DFT results

With revTPSS, we obtain for CoCd₂TeO₆ (No. 225) (remark: another spin order may be lower) a magnetic moment of 3.18 μB per formula unit. Calculations on TiNbO₄ (No. 29) with PBE (remark: another spin order may be lower) yield a magnetic moment of 0.71 μB per formula unit. Calculations on Co2ReGa (Fm-3m) with PBEsol (remark: another spin order may be lower) yield a magnetic moment of 3.61 μB per formula unit. Calculations on Sn₃Sb₄ (No. 166) with vdW-DF3-opt2 yield a magnetic moment of 0.00 μB per formula unit. With r2SCAN, we obtain for PaSnSb (No. 139) a magnetic moment of 0.00 μB per formula unit. With r2SCAN, we obtain for Be₂PtS₃ (No. 115) a magnetic moment of 0.00 μB per formula unit. Calculations on LaMnAlGe₂ (No. 119) with r2SCAN yield a magnetic moment of 0.00 μB per formula unit. With r2SCAN, we obtain for Na3PO4 (P-421c) a magnetic moment of 0.00 μB per formula unit. Calculations on MgCd₃S₄ (No. 121) with r2SCAN yield a magnetic moment of 0.00 μB per formula unit. With r2SCAN+rVV10, we obtain for Cu2CdSiTeSe3 (Cm) a magnetic moment of 0.00 μB per formula unit. Calculations on CuMn(BO₃)₂ (No. 2) with r2SCAN yield a magnetic moment of 2.0 μB per formula unit. Calculations on FeCo5 (Cmmm) with r2SCAN yield a magnetic moment of 11.90 μB per formula unit. Calculations on BaSrLaFeO₆ (No. 216) with TM (remark: not the ground state) yield a magnetic moment of 3.0 μB per formula unit. With r2SCAN, we obtain for BaCdO2 (Pnma) a magnetic moment of 0.00 μB per formula unit. With r2SCAN, we obtain for BaPdSi₃ (No. 107) a magnetic moment of 0.00 μB per formula unit. With r2SCAN, we obtain for Ba₂TbVO₆ (No. 225) (remark: 4f moments left out) a magnetic moment of 0.00 μB per formula unit.